tetragonal Ba₂HfO₄ (I4/mmm), Mn_Hf / r2SCAN with HSE06 band edges (remark: further charges may be stable) / E_ZPL (hole capture, initial charge -1): 2.66 eV / lattice reorganization energy λ (h⁺ capture, initial q = -1): 1.01 eV / average phonon energy ⟨ħω⟩ for hole trapping at a defect of charge -1: 69 meV / lower limit on the Huang–Rhys factor for hole capture by a center of charge -1: 14.7 / classical barrier ΔE_b for non-radiative hole capture in the -1 charge state: 0.67 eV / E_em (radiative h⁺ capture, initial charge -1): 1.65 eV
tetragonal ZrP₂S₆ (P4₂/m), As_S, 4j site at (0.18, 0.84, 0) / r2SCAN with HSE06 band edges / E_ZPL (hole capture, initial charge -1): 1.39 eV / lattice reorganization energy λ (h⁺ capture, initial q = -1): 0.44 eV / average phonon energy ⟨ħω⟩ for hole trapping at a defect of charge -1: 30 meV / lower limit on the Huang–Rhys factor for hole capture by a center of charge -1: 14.5 / classical barrier ΔE_b for non-radiative hole capture in the -1 charge state: 0.52 eV / E_em (radiative h⁺ capture, initial charge -1): 0.96 eV
rutile SnO₂, Ba_Sn / r2SCAN with HSE06 band edges (remark: further charges may be stable) / E_ZPL (hole capture, initial charge -2): 1.88 eV / lattice reorganization energy λ (h⁺ capture, initial q = -2): 0.48 eV / average phonon energy ⟨ħω⟩ for hole trapping at a defect of charge -2: 51 meV / lower limit on the Huang–Rhys factor for hole capture by a center of charge -2: 9.4 / classical barrier ΔE_b for non-radiative hole capture in the -2 charge state: 1.04 eV / E_em (radiative h⁺ capture, initial charge -2): 1.41 eV
monoclinic Sr₂Zr₃O₈ (C2/m), Zr_Sr / r2SCAN with HSE06 band edges (remark: further charges may be stable) / E_ZPL (hole capture, initial charge +1): 4.54 eV / lattice reorganization energy λ (h⁺ capture, initial q = +1): 1.02 eV / average phonon energy ⟨ħω⟩ for hole trapping at a defect of charge +1: 63 meV / lower limit on the Huang–Rhys factor for hole capture by a center of charge +1: 16.1 / classical barrier ΔE_b for non-radiative hole capture in the +1 charge state: 3.06 eV / E_em (radiative h⁺ capture, initial charge +1): 3.53 eV
KTP-type RbTiO(PO₄), Ga_Ti, site at 0.25 0.76 0.82, multiplicity 4, Wyckoff letter a / r2SCAN with HSE06 band edges / zero-phonon energy for electron capture at a centre of charge 0: 3.49 eV / d_FC (electron capture, initial charge state 0): 1.65 eV / average phonon energy for electron capture in charge state 0: 68 meV / lower limit of the Huang-Rhys parameter for electron capture at q = 0: 24.2 / configuration-coordinate crossing-point barrier for electron capture by the 0 charge state: 0.51 eV / E_em (radiative e⁻ capture, initial charge 0): 1.84 eV
cubic Zn₂Ti₃O₈ (P4₃32), V_Zn / r2SCAN with HSE06 band edges (remark: further charges may be stable) / zero-phonon energy for electron capture at a centre of charge +2: 2.72 eV
beta-GaAlO₃, Mg_Ga / r2SCAN with HSE06 band edges (remark: further charges may be stable) / zero-phonon energy for electron capture at a centre of charge 0: 3.58 eV / d_FC (electron capture, initial charge state 0): 1.26 eV / average phonon energy for electron capture in charge state 0: 70 meV / lower limit of the Huang-Rhys parameter for electron capture at q = 0: 18.1 / configuration-coordinate crossing-point barrier for electron capture by the 0 charge state: 1.06 eV / E_em (radiative e⁻ capture, initial charge 0): 2.32 eV
rhombohedral Cs₂LiScCl₆ (R3̄m), V_Li / r2SCAN+rVV10 with HSE06 band edges (remark: further charges may be stable) / zero-phonon energy for electron capture at a centre of charge 0: 3.98 eV / d_FC (electron capture, initial charge state 0): 1.66 eV / average phonon energy for electron capture in charge state 0: 28 meV / lower limit of the Huang-Rhys parameter for electron capture at q = 0: 60.0 / configuration-coordinate crossing-point barrier for electron capture by the 0 charge state: 0.81 eV / E_em (radiative e⁻ capture, initial charge 0): 2.32 eV
monoclinic Ba₂Sc₂(B₂O₅)(BO₃)₂ (C2/c), V_Ba / r2SCAN with HSE06 band edges (remark: further charges may be stable) / zero-phonon energy for electron capture at a centre of charge -1: 3.71 eV / d_FC (electron capture, initial charge state -1): 1.50 eV / average phonon energy for electron capture in charge state -1: 84 meV / lower limit of the Huang-Rhys parameter for electron capture at q = -1: 17.9 / configuration-coordinate crossing-point barrier for electron capture by the -1 charge state: 0.81 eV / E_em (radiative e⁻ capture, initial charge -1): 2.20 eV
tetragonal Ba₃InSe₄Br (I4/mcm), V_Se / r2SCAN+rVV10 with HSE06 band edges / zero-phonon energy for electron capture at a centre of charge +2: 1.83 eV / d_FC (electron capture, initial charge state +2): 1.51 eV
BaCu2GeSe4 (P3121), Nd on Cu's site / r2SCAN+rVV10 with HSE06 band edges (remark: further charges may be stable) / E_ZPL (hole capture, initial charge 0): 0.85 eV / lattice reorganization energy λ (h⁺ capture, initial q = 0): 0.27 eV / average phonon energy ⟨ħω⟩ for hole trapping at a defect of charge 0: 15 meV / lower limit on the Huang–Rhys factor for hole capture by a center of charge 0: 18.4 / classical barrier ΔE_b for non-radiative hole capture in the 0 charge state: 0.31 eV / E_em (radiative h⁺ capture, initial charge 0): 0.58 eV
monoclinic Al₂Se₃ (Cc), Mn_Al, site at 0.03 0.25 0.5, multiplicity 4, Wyckoff letter a / r2SCAN+rVV10 with HSE06 band edges / zero-phonon energy for electron capture at a centre of charge 0: 2.13 eV / d_FC (electron capture, initial charge state 0): 0.24 eV / average phonon energy for electron capture in charge state 0: 39 meV / E_em (radiative e⁻ capture, initial charge 0): 1.89 eV
monoclinic LaBi₃Te₆ (P2₁/m), Zr_La / r2SCAN+rVV10 with HSE06 band edges / E_ZPL (hole capture, initial charge 0): 0.89 eV / lattice reorganization energy λ (h⁺ capture, initial q = 0): 0.11 eV / E_em (radiative h⁺ capture, initial charge 0): 0.78 eV / emission FWHM at 300 K for hole capture in charge state 0: 0.18 eV
zircon-type ScPO4 (I41/amd), interstitial Sc / r2SCAN with HSE06 band edges / E_ZPL (hole capture, initial charge +2): 3.68 eV / lattice reorganization energy λ (h⁺ capture, initial q = +2): 0.95 eV / average phonon energy ⟨ħω⟩ for hole trapping at a defect of charge +2: 80 meV / classical barrier ΔE_b for non-radiative hole capture in the +2 charge state: 1.95 eV / E_em (radiative h⁺ capture, initial charge +2): 2.73 eV / emission FWHM at 300 K for hole capture in charge state +2: 0.68 eV
Hf3O3N2 (Cm), N vacancy, site 2a at 0.82 0 0.06 / r2SCAN with HSE06 band edges (remark: further charges may be stable) / E_ZPL (hole capture, initial charge +1): 2.39 eV / average phonon energy ⟨ħω⟩ for hole trapping at a defect of charge +1: 51 meV / E_em (radiative h⁺ capture, initial charge +1): 1.66 eV
tetragonal Ta₂FePtSn₂ (I4̄2d), V_Sn / r2SCAN with HSE06 band edges / E_ZPL (hole capture, initial charge -2): 0.76 eV / lattice reorganization energy λ (h⁺ capture, initial q = -2): 0.10 eV / E_em (radiative h⁺ capture, initial charge -2): 0.66 eV / emission FWHM at 300 K for hole capture in charge state -2: 0.17 eV
hexagonal Sc₂O₂S (P6₃/mmc), N_S / r2SCAN with HSE06 band edges / zero-phonon energy for electron capture at a centre of charge 0: 2.04 eV / d_FC (electron capture, initial charge state 0): 0.92 eV / average phonon energy for electron capture in charge state 0: 45 meV / lower limit of the Huang-Rhys parameter for electron capture at q = 0: 20.3 / configuration-coordinate crossing-point barrier for electron capture by the 0 charge state: 0.34 eV / E_em (radiative e⁻ capture, initial charge 0): 1.12 eV
monoclinic Cu₂CdSiSe₂S₂ (C2), P_Si / r2SCAN with HSE06 band edges / E_ZPL (hole capture, initial charge 0): 1.43 eV / lattice reorganization energy λ (h⁺ capture, initial q = 0): 0.33 eV / average phonon energy ⟨ħω⟩ for hole trapping at a defect of charge 0: 25 meV / lower limit on the Huang–Rhys factor for hole capture by a center of charge 0: 13.3 / classical barrier ΔE_b for non-radiative hole capture in the 0 charge state: 0.90 eV / E_em (radiative h⁺ capture, initial charge 0): 1.10 eV
LaVO4 (P21/c), interstitial O / r2SCAN with HSE06 band edges / E_ZPL (hole capture, initial charge -2): 2.92 eV / lattice reorganization energy λ (h⁺ capture, initial q = -2): 1.35 eV / average phonon energy ⟨ħω⟩ for hole trapping at a defect of charge -2: 49 meV / lower limit on the Huang–Rhys factor for hole capture by a center of charge -2: 27.3 / classical barrier ΔE_b for non-radiative hole capture in the -2 charge state: 0.46 eV / E_em (radiative h⁺ capture, initial charge -2): 1.57 eV
B1 MgSe, N_Se / r2SCAN with HSE06 band edges (remark: further charges may be stable) / zero-phonon energy for electron capture at a centre of charge 0: 2.14 eV
ZnTe (P63mc), Te on Zn's site, site 2b at 1/3 2/3 0.75 / r2SCAN+rVV10 with HSE06 band edges (remark: further charges may be stable) / E_ZPL (hole capture, initial charge -2): 1.36 eV / lattice reorganization energy λ (h⁺ capture, initial q = -2): 0.36 eV / average phonon energy ⟨ħω⟩ for hole trapping at a defect of charge -2: 14 meV / lower limit on the Huang–Rhys factor for hole capture by a center of charge -2: 26.0 / classical barrier ΔE_b for non-radiative hole capture in the -2 charge state: 0.70 eV / E_em (radiative h⁺ capture, initial charge -2): 1.00 eV
orthorhombic BaNb₂O₆ (Pbam), Co_Nb / r2SCAN with HSE06 band edges / zero-phonon energy for electron capture at a centre of charge -1: 2.38 eV / d_FC (electron capture, initial charge state -1): 0.72 eV / average phonon energy for electron capture in charge state -1: 80 meV / lower limit of the Huang-Rhys parameter for electron capture at q = -1: 9.0 / configuration-coordinate crossing-point barrier for electron capture by the -1 charge state: 0.95 eV / E_em (radiative e⁻ capture, initial charge -1): 1.66 eV
La4Al2O9 (P21/c), Mg on La's site, site 4e at 0.47 0.58 0.19 / r2SCAN with HSE06 band edges / zero-phonon energy for electron capture at a centre of charge 0: 4.35 eV / d_FC (electron capture, initial charge state 0): 1.51 eV / average phonon energy for electron capture in charge state 0: 51 meV / lower limit of the Huang-Rhys parameter for electron capture at q = 0: 29.5 / configuration-coordinate crossing-point barrier for electron capture by the 0 charge state: 1.35 eV / E_em (radiative e⁻ capture, initial charge 0): 2.85 eV
fergusonite LuNbO4 (C2/c), Ni on Nb's site / r2SCAN with HSE06 band edges (remark: further charges may be stable) / E_ZPL (hole capture, initial charge -3): 3.20 eV / lattice reorganization energy λ (h⁺ capture, initial q = -3): 0.79 eV / average phonon energy ⟨ħω⟩ for hole trapping at a defect of charge -3: 57 meV / lower limit on the Huang–Rhys factor for hole capture by a center of charge -3: 13.9 / classical barrier ΔE_b for non-radiative hole capture in the -3 charge state: 1.82 eV / E_em (radiative h⁺ capture, initial charge -3): 2.41 eV